Computed values

| crystal | symmetry | system | functional | remark | result |
|---|---|---|---|---|---|
| WTiMo2Se8 | Imm2 | neutral vacancy on the Se sublattice (site 4 of 4), cell size N_atoms = 24 | rVV10 | - | average DOS within approximately ±0.4 eV of the Fermi level 0.240 states/eV per atom |
| Pd2Ni2GeSi | P4mm | - | DFT (PBEsol) | - | average DOS within approximately ±0.4 eV of the Fermi level 0.205 states/eV per atom |
| Ti5Ru8Al3 | P2/m | - | rev-vdW-DF2 | - | average DOS within approximately ±0.4 eV of the Fermi level 0.448 states/eV per atom |
| FeAuSb4 | P21/c | - | DFT (PBEsol) | - | average DOS within approximately ±0.4 eV of the Fermi level 0.610 states/eV per atom |
| Sr4In2Zn6Sn3Ge5 | Fmm2 | +1.5% equibiaxial strain in (001), other strain components zero | HISS | - | average DOS within approximately ±0.4 eV of the Fermi level 0.156 states/eV per atom |
| CaCo3V4O12 | Im-3 | neutral vacancy on the vanadium sublattice, cell size N_atoms = 40 | AM05 | - | average DOS within approximately ±0.4 eV of the Fermi level 0.636 states/eV per atom |
| copper(II) oxide | Pnma | - | rVV10 | - | average DOS within approximately ±0.4 eV of the Fermi level 0.635 states/eV per atom; highest Gamma-point phonon wavenumber of the calculated cell 519.4 cm-1 |
| HfTiMoSi6 | P2 | - | HSE06 hybrid DFT | - | average DOS within approximately ±0.4 eV of the Fermi level 0.223 states/eV per atom |
| Ruddlesden–Popper Sr3V2O7 | - | - | r2SCAN meta-GGA | - | average DOS within approximately ±0.4 eV of the Fermi level 0.329 states/eV per atom; spin polarisation near the Fermi level 92.69 %; highest spin moment of any atom 1.009 μ_B |
| PtMn2Ni2 | P4/m | (1,1) superlattice | TPSS | - | average DOS within approximately ±0.4 eV of the Fermi level 0.754 states/eV per atom; spin polarisation near the Fermi level 9.69 %; highest spin moment of any atom 3.662 μ_B |
| Ir3Rh5Co8 | P3m1 | - | DFT (PBEsol) | - | average DOS within approximately ±0.4 eV of the Fermi level 1.184 states/eV per atom; spin polarisation near the Fermi level -21.07 %; G_Hill 142.9 GPa; Young's modulus (Voigt–Reuss–Hill average) 364.9 GPa; elastic constant C11 504.2 GPa; elastic constant C12 187.0 GPa |
| C12H12Br4CuN2 | P-1 | at 2 GPa | HSE06+D3(BJ) | - | average DOS within approximately ±0.4 eV of the Fermi level 0.067 states/eV per atom |
| Zr7As4 | P-1 | P incorporated on the As sublattice (site 4 of 4), substitution level 1/16 | r2SCAN meta-GGA | - | average DOS within approximately ±0.4 eV of the Fermi level 0.629 states/eV per atom |
| HfZr2Mg3 | I4/mmm | (110) plane strained biaxially by -2% | r2SCAN meta-GGA | - | average DOS within approximately ±0.4 eV of the Fermi level 0.660 states/eV per atom; elastic strain energy 2.996 meV atom⁻¹; avg. in-plane stress (+ = tension) -1.073 GPa |
| Mg4Pd3 | R-3 | - | vdW-DF-cx | doubtful | average DOS within approximately ±0.4 eV of the Fermi level 0.389 states/eV per atom |
| ZrTa3Si4Te4 | I4mm | - | rVV10 | - | average DOS within approximately ±0.4 eV of the Fermi level 0.396 states/eV per atom |
| OsO2BrCl | Fmm2 | - | vdW-DF-cx | doubtful: the average over energy may be far from the value at the Fermi level itself, and can even change the other way | average DOS within approximately ±0.4 eV of the Fermi level 0.669 states/eV per atom |
| Ti2Co3NiAl6 | I4mm | at 1.5 GPa | HISS | - | average DOS within approximately ±0.4 eV of the Fermi level 0.275 states/eV per atom |
| CV2 | Pbcn | pressure: 5 GPa | r2SCAN meta-GGA | - | average DOS within approximately ±0.4 eV of the Fermi level 0.570 states/eV per atom |
| La2AgAl7 | P-4m2 | - | r2SCAN meta-GGA | - | average DOS within approximately ±0.4 eV of the Fermi level 0.341 states/eV per atom |
| Mg7Sc | I4/mmm | neutral vacancy on the Mg sublattice (next to 12 Mg), cell size N_atoms = 72 | TASK | - | average DOS within approximately ±0.4 eV of the Fermi level 0.460 states/eV per atom |
| inverse Heusler Mn2CoSi | F-43m | - | DFT-LDA | - | average DOS within approximately ±0.4 eV of the Fermi level 0.833 states/eV per atom; spin polarisation near the Fermi level 51.51 %; highest spin moment of any atom 2.327 μ_B |
| RuPd7 | Fm-3m | Ni incorporated on the Ru sublattice, substitution level 1/4 | r2SCAN meta-GGA | - | average DOS within approximately ±0.4 eV of the Fermi level 1.592 states/eV per atom |
| Ir2BiO6 | P-31m | neutral Bi on the Ir site, cell size N_atoms = 27 | r2SCAN meta-GGA | not the ground state | average DOS within approximately ±0.4 eV of the Fermi level 0.445 states/eV per atom; spin polarisation near the Fermi level -29.88 %; M_tot per cell 4.997 μ_B; highest spin moment of any atom 0.548 μ_B |